| Crystal | Space group | Functional | Result |
|---|---|---|---|
| Tl2Ag(CO3)2 | C2/m | r²SCAN shifted to the HSE06 gap | onset of direct absorption at 10 per μm 1.77 eV; efficiency of an ideal solar cell 0.5 μm thick by direct absorption 26.8 % |
| Fr2TlCrF6 | Fm-3m | r²SCAN+U shifted to the HSE06 gap | onset of direct absorption at 10 per μm 6.60 eV; direct absorption at 589 nm 0.00 per μm; efficiency of an ideal solar cell 0.5 μm thick by direct absorption 0.0 % |
| Rb2PtUO6 | Fm-3m | r²SCAN shifted to the HSE06 gap | onset of direct absorption at 10 per μm 3.38 eV; direct absorption at 589 nm 0.00 per μm; efficiency of an ideal solar cell 0.5 μm thick by direct absorption 3.8 % |
| silver tetracyanoborate (AgBC4N4) | P-43m | r²SCAN shifted to the HSE06 gap | onset of direct absorption at 10 per μm 6.09 eV; direct absorption at 589 nm 0.00 per μm; efficiency of an ideal solar cell 0.5 μm thick by direct absorption 0.0 % |